Sc2TaN3 (space group Pnma, No. 62) by r2SCAN meta-GGA -> interband ε2 (3 eV) 1.5, interband ε2 (5 eV) 6.9
Ti2MoFe6 (space group R-3m, No. 166) by r2SCAN meta-GGA -> largest atomic moment 2.62 μB, magnetisation 1.26 T, size of the spin polarisation at Fermi level 20 %
LaTlS2 (space group R3m, No. 160) by DFT (PBEsol) -> bulk modulus 42 GPa
EuSnI4 (space group P2/m) by r²SCAN+rVV10 -> mean Bader basin volume (Eu) 22.1 Å³, mean Bader basin volume (Sn) 25.3 Å³, mean Bader basin volume (I) 50.9 Å³
RbCaInCl6 (space group P-31c, No. 163) by r²SCAN+rVV10 -> field gradient Vzz (Cl) 10.4 ×10²¹ V/m², field gradient's asymmetry (Cl) 0.39, quadrupole coupling size (Cl) 20.5 MHz, highest NQR line (Cl) 10.5 MHz
Sc4ZrN5 (space group I4/m), spin-orbit: if heavy by isotropic Eliashberg theory in r²SCAN -> superconducting temperature by isotropic Eliashberg theory 0.0 K
La3BeAlS7 (space group P63, No. 173), absolute temperature 300 K by r2SCAN meta-GGA -> frequency below which heat is carried in 100 nm grains (50%) 44 cm-1, frequency below which heat is carried in 100 nm grains (90%) 210 cm-1
ordered Ba0.8Sr0.2Zn (space group P4/mmm, No. 123) by r2SCAN meta-GGA -> nearest neighbours (Sr–Zn) 3.39 Å, nearest neighbours (Ba–Zn) 3.51 Å
Ba2LaAsO6 (space group Fm-3m, No. 225) by r2SCAN meta-GGA -> field gradient Vzz (Ba) 0.00 ×10²¹ V/m², field gradient Vzz (La) 0.00 ×10²¹ V/m², field gradient Vzz (As) 0.00 ×10²¹ V/m², field gradient Vzz (O) 8.44 ×10²¹ V/m², field gradient's asymmetry (O) 0.00, quadrupole coupling size (O) 5.22 MHz
Ba3SrNi4O8 (space group Imm2), +0.5% uniaxial strain along [001] by DFT (PBEsol) -> volume 15.1 Å³/atom
Mg2Co3O8 (space group P-1, No. 2), (001) facet, terminated by Mg over 4 O, from the bulk band edges by HSE06 hybrid DFT -> surface ionization energy 7.69 eV
tin selenide (space group P21/m, No. 11) by r²SCAN+rVV10 -> energy above hull 16 meV/atom, cohesive energy 3.55 eV/atom, density 6.13 g/cm³, formation energy with spin-orbit coupling -0.452 eV/atom [measured: SnSe (Pnma): cohesive energy = 619 kJ/mol (heats of formation), formation enthalpy = -88.7 kJ/mol; SnSe (orthorhombic, Pnma): density = 6.18 g/cm³]
CaEu3V4O12 (space group Pm, No. 6) by r²SCAN+U -> mean Bader charge (Ca) 1.61 e, mean Bader charge (Eu) 1.88 e, mean Bader charge (V) 2.11 e, mean Bader charge (O) -1.31 e
LiSr2BiS4 (space group Imma, No. 74) by r²SCAN shifted to the HSE06 gap -> refractive index at 589 nm (along a) 2.72, refractive index at 589 nm (along b) 2.65, refractive index at 589 nm (along c) 2.79
Sn3Si6C (space group Imm2), at 2 GPa by r2SCAN meta-GGA -> lowest optical phonon at the zone centre (negative if imaginary) 57.35 cm⁻¹
MgZn3O4 (space group Cm), Li on Zn's site, site 2a at 0.25 0 0.91, in the growth that favours it most by r²SCAN with HSE06 band edges (remark: further charges may be stable) -> formation energy with Fermi level at valence band top (charge +1) 2.26 eV, formation energy with Fermi level at valence band top (charge 0) 1.62 eV, formation energy with Fermi level at valence band top (charge -1) 2.31 eV
Ba3NbAs3O (space group Pnma, No. 62), absolute temperature 600 K by r²SCAN+rVV10 -> median free path (heat carriers) 11 nm, median speed (heat carriers) 1.7 km/s, median lifetime (heat carriers) 5.5 ps
NbCoSi (space group P-62m, No. 189) by DFT (PBEsol) -> lowest optical phonon at the zone centre (negative if imaginary) 108.8 cm⁻¹
Sr2Ag3AuSn4 (space group P-4m2) by r2SCAN meta-GGA -> states at the Fermi level 0.38 per eV per atom
CsCrUS4 (space group P-1, No. 2) by r²SCAN+rVV10 -> magnetic moment 0.71 μB/atom
YPd2Si2 (space group I4/mmm) by r2SCAN meta-GGA -> superconducting gap 0.029 meV, London penetration depth 42 nm, coherence length 3700 nm, Sommerfeld coefficient with phonon enhancement 6.7 mJ/(K² mol of formula units), states of both spins at Fermi level 0.41 per eV per atom, plasma energy 5.6 eV
ZnNiFeF6 (space group P42nm, No. 102) by r²SCAN+U -> electrons per atom (filled shells, Zn 3d) 10, band centre from the valence band top (filled shells, Zn 3d) -5.44 eV, electrons per atom (filled shells, Ni 3d) 8.1, band centre from the valence band top (filled shells, Ni 3d) -3.88 eV, electrons per atom (filled shells, Fe 3d) 6.1, band centre from the valence band top (filled shells, Fe 3d) -3.26 eV
Y2Co2Zn (space group Immm, No. 71) by r2SCAN meta-GGA -> states at the Fermi level 0.56 per eV per atom
Mg3Ga12Al (space group P4/mmm, No. 123) by r2SCAN meta-GGA -> mean Bader basin volume (Mg) 6.2 Å³, mean Bader basin volume (Ga) 20.8 Å³, mean Bader basin volume (Al) 14.1 Å³